crystal  space group  case  theory  remark  result
Hf3RuOs2  P-3m1  -  r2SCAN  -  ρ 16.61 g/cm³; formation energy ΔEcp relative to the most competing phases -1 meV per atom; cohesive energy 7.77 eV atom⁻¹; D(EF) 0.14 per eV per atom
SrFeSbO5  C2/c  -  HSE06  -  calculated bandgap energy 3.98 eV
Cu2HgGeTe2Se2  C2  copper vacancy (VCu)  r2SCAN+rVV10 with HSE06 band edges  -  (0/1−) defect level above the top of the valence band 0.06 eV; (0/1−) defect level below the bottom of the conduction band 0.36 eV
Fe3Au  P4/mmm  -  r2SCAN  -  B0 163 GPa
tetragonal CoPt(100)/rhombohedral KHoS2(10-11)  -  -  r2SCAN+rVV10  this method failed a lab check: work of separation  interfacial work of separation 1.34 J/m²
BeZnSn2As4  I-4  -  r2SCAN  signs depend on the cell's orientation  nonlinear optical coefficient d14 88.8 pm/V; nonlinear optical coefficient d31 -21.3 pm/V
ordered Cs0.5Rb0.5TlCl4  I-4  -  r2SCAN+rVV10  -  Vzz at the Cs nucleus 0.36 ×10²¹ V/m²; EFG asymmetry parameter η at the Cs site 0.00; absolute value of eQV_zz/h at the cesium nucleus 0.030 MHz; highest nuclear quadrupole resonance frequency of cesium 0.006 MHz; Vzz at the Rb nucleus 0.30 ×10²¹ V/m²; EFG asymmetry parameter η at the Rb site 0.00
TlPbCoCl5  C2/c  -  r2SCAN+U+rVV10 shifted to the HSE06 gap  -  photon energy at which the direct absorption coefficient reaches 1 μm⁻¹ 4.16 eV; calculated absorption threshold measured from the band-gap energy 0.04 eV; photon energy at which the direct absorption coefficient reaches 10 μm⁻¹ 4.27 eV; 589 nm absorption coefficient due to k-conserving transitions 0.00 per μm; photovoltaic efficiency limit of a 0.5 μm film from direct optical transitions 0.0 %
C2H18CoN2O12S2  P-1  -  r2SCAN+U+rVV10  -  distance to the convex hull 50 meV per atom; ρ 2.09 g/cm³
AgCd2AlO4  I-42m  (001) facet, terminated by a half-occupied layer of Cd over 2 O, from the bulk band edges  HSE06  -  surface electron affinity 4.34 eV
V4FeGaC2  P-6m2  -  r2SCAN + spin-orbit coupling  -  MCA constant -1.30 MJ/m³; E_MAE -0.75 meV per magnetic atom; magnetization due to electron spin 0.18 T
Mg2CdTe3  Cc  -  G₀W₀@r2SCAN  -  offset of the lowest direct bandgap above the fundamental bandgap in one-shot GW before excitonic corrections 0.00 eV